LaB2C2 (space group P4/mbm) was studied in SevenNet-0 (machine-learned potential), where its cell volume (10 atoms) equals 116.0 Å³.
Within PBE+D3(BJ), MgZnBr4 (space group P2/m) is found to have a unit cell volume of 154.3 Å³ and a number of formula units Z of 1.
MgRu2Sb2 (space group I4/mmm) was studied in r2SCAN meta-GGA, where its unit-cell volume (10 atoms) equals 209.2 Å³.
Ga2SnI2 (space group I-4m2) was studied in r2SCAN+rVV10, where its volume of the conventional unit cell equals 347.4 Å³, its number of atoms in the cell equals 10 and its volume per atom equals 34.74 Å³.